## BaAlOsO6 [P312], 189Os Mössbauer spectrum
r²SCAN results
isomer shift against a source of ¹⁸⁹Ir (Os): -1.88 mm/s

## OsTe2 [Pnnm], 189Os Mössbauer spectrum
r²SCAN results
isomer shift against a source of ¹⁸⁹Ir (Os): 0.97 mm/s

## Cs3K2OsO6 [C2/m], 189Os Mössbauer spectrum
r²SCAN results
isomer shift against a source of ¹⁸⁹Ir (Os): -1.65 mm/s